DFT results

the study of a defect in DD-RSH-CAM (with r2SCAN+rVV10's lattice and size correction) run on monoclinic As2Se3 (space group P21/c), interstitial H finished: DD-RSH-CAM acceptor transition level of the defect relative to the valence band maximum = 1.29 eV, deepest defect level from the nearest band edge (DD-RSH-CAM) = 0.96 eV, DD-RSH-CAM donor ionization energy of interstitial hydrogen (level below EC) = 0.96 eV, H⁺ interstitial formation energy for EF at the top of the valence band (DD-RSH-CAM, chemical potential set by H2 gas) = 0.32 eV
the study of a defect in DD-RSH-CAM (with r2SCAN+rVV10's lattice and size correction) run on Rb2MgO2 (space group Ibam, orthorhombic), H in an interstitial position finished: DD-RSH-CAM acceptor transition level of the defect relative to the valence band maximum = 4.80 eV, deepest defect level from the nearest band edge (DD-RSH-CAM) = 1.28 eV, DD-RSH-CAM donor ionization energy of interstitial hydrogen (level below EC) = 1.28 eV, H⁺ interstitial formation energy for EF at the top of the valence band (DD-RSH-CAM, chemical potential set by H2 gas) = -2.94 eV